W₄Co₈Ni₃Pt (space group #139)
functional: DFT-PBEsol
unit cell volume (Z = 2): 371.1 Å³

Ba₄YBiO₈ (space group #65)
functional: DFT-PBEsol
unit cell volume (Z = 2): 488.2 Å³
volume per atom: 17.43 Å³

SiGe (space group #194)
functional: DFT-PBEsol
unit cell volume: 70.55 Å³
number of formula units Z: 2

LiNpN₂ (space group #141)
functional: DFT (r2SCAN)
unit cell volume: 208.0 Å³
number of formula units Z: 4
volume per atom: 13.00 Å³

PtPd₂Bi₃ (space group #167)
functional: PET-OMat-S (machine-learned potential)
unit cell volume (hexagonal axes): 841.7 Å³
number of formula units Z: 6
volume per atom: 23.38 Å³

Mg₄RhAg (space group #123)
functional: MACE-MPA-0 (machine-learned potential)
unit cell volume (Z = 1): 109.3 Å³

BaPd₃Tl₂ (space group #183)
functional: DFT (r2SCAN)
unit cell volume (Z = 1): 137.0 Å³

LaYSc₄ (space group #63)
functional: DFT (r2SCAN)
unit cell volume: 673.2 Å³
number of formula units Z: 4
volume per atom: 28.05 Å³

Pb₃Fe₂Te₂O₁₂ (space group #9)
functional: r²SCAN+U
unit cell volume (Z = 4): 1031 Å³
volume per atom: 13.57 Å³

K₄PBr (space group #166)
functional: DFT (r2SCAN)
unit cell volume (hexagonal axes, Z = 3): 728.1 Å³
volume per atom: 40.45 Å³

ordered AlP₀.₈As₀.₂ (space group #44)
functional: GFN1-xTB (tight binding)
unit cell volume: 429.1 Å³
number of atoms in the cell: 20
volume per atom: 21.45 Å³

ReGe₂ (space group #12)
functional: DFT-PBE
unit cell volume: 198.2 Å³
number of formula units Z: 4

Zr₂GaN (space group #12)
functional: SevenNet-0 (machine-learned potential)
unit cell volume: 132.2 Å³
number of formula units Z: 2
volume per atom: 16.52 Å³

BiTaO4 (space group Cmmm)
functional: DFT-PBE
unit cell volume (Z = 2): 174.1 Å³
volume per atom: 14.51 Å³

β-ZrSi
functional: hybrid DFT (HSE06)
unit cell volume: 139.5 Å³
number of atoms in the cell: 8
volume per atom: 17.44 Å³

Ni₅Cu₂Sn (space group #139)
functional: SevenNet-0 (machine-learned potential)
unit cell volume: 195.2 Å³
number of formula units Z: 2